Computed values

calcium nickel ruthenium arsenide Ca2Ni3RuAs4 [P-4m2]; DFT-r2SCAN; N(EF) 0.55 per eV per atom
lanthanum beryllium aluminum sulfide La3BeAlS7 [P6_3], interstitial hydrogen atom (H_i), in the growth environment that most promotes this defect; r2SCAN with HSE06 band edges; midgap formation energy 1.34 eV
bismuth magnesium telluride Bi2MgTe4 [R-3m]; DFT-HSE06; calculated min. direct gap 1.18 eV; calculated electronic band gap Eg with SOC included 0.12 eV; calculated min. direct gap (incl. SOC) 0.12 eV
scandium chromium iridium boride Sc2CrIr5B2 [P4/mbm]; DFT-r2SCAN (remark: metallic, and in good metals electrons carry most of the heat); Pugh's ratio B/G 2.13; longitudinal acoustic velocity 5.34 km/s; transverse elastic wave velocity vt 2.87 km/s; Debye velocity 3.20 km/s; Debye temperature (ΘD) 402 K; minimum lattice thermal conductivity 1.1 W m⁻¹ K⁻¹
Ba3BP3O12 [Ibca]; DFT-HSE06; ε∞ 2.61; index of refraction 1.62; birefringence δ 0.030; reflectance in the transparent region below the gap 0.056; optical polarizability 23.7 Å³ per formula unit
Ta4MoAs4 [I4/m]; DFT-r2SCAN; volumetric mass density 11.32 g/cm^3; E_hull (compound itself excluded from the hull) -12 meV per atom; cohesive energy per atom 6.01 eV/atom; density of states at the Fermi level 0.30 per eV per atom
vanadium boride VB4 [Immm]; HISS; mean atomic volume 8 Å³ per atom
La2GeCl2 [R-3m]; r2SCAN+D3(BJ); mean atomic volume 31 Å³ per atom
Rh6Ir2Pt [C2/m]; DFT-r2SCAN; average partial charge on rhodium by Bader partitioning 0.08 e; average partial charge on iridium by Bader partitioning -0.09 e; average partial charge on platinum by Bader partitioning -0.33 e
MoSeS [P-6m2], fluorine substitutional on sulfur (FS); r2SCAN+rVV10 with HSE06 band edges; ZPL position for electron capture by a center of charge +1 0.65 eV; structural relaxation energy after a defect of charge +1 captures an electron 0.32 eV; average phonon energy for electron capture in charge state +1 16 meV; lower bound on the electron–phonon coupling strength (Huang–Rhys S) for electron capture at defect charge +1 19.9; classical electron capture barrier ΔEb (initial charge +1) 0.08 eV; vertical emission energy for radiative electron capture by the +1 state 0.33 eV
CoPd4Zn [P4/mmm], at 3 GPa; DFT-HSE06; near-Fermi-level density of states (DOS, window half-width ≈ 0.2 eV) 0.282 states/eV per atom; spin polarization P close to the Fermi level -26.96 %; maximum spin magnetic moment on a single atom 2.458 μB
SrRuTeO6 [P312]; DFT-r2SCAN; Sr phonon band center 123 cm^-1; Ru phonon band center 251 cm^-1; Te phonon band center 235 cm^-1; O phonon band center 439 cm^-1
CaLaAlHfO6 [Pc], (11-2) surface plane; DFT-r2SCAN; surface energy γ 1.4 J m-2
W10Hg3Si16 [I4/mmm], (001) surface; r2SCAN+rVV10; surface energy γ 0.7 J m-2
Ag(001) on a La2SiO5(100) (X1 oxyorthosilicate structure) substrate; r2SCAN+rVV10 (remark: this method failed a lab check: a work of adhesion's change between two substrates); interfacial work of separation 0.75 J m-2; work of adhesion (capped at twice the metal surface energy) 0.75 J m-2; wetting angle 115 deg
LuInN2 [I41/amd]; DFT-r2SCAN; elastic stiffness coefficient c33 322.8 GPa; elastic stiffness coefficient c44 132.7 GPa; ν_VRH 0.242; speed of sound (longitudinal, polycrystalline) 5.771 km/s; polycrystalline shear wave velocity 3.367 km/s; Debye temperature derived from elastic moduli 471.2 K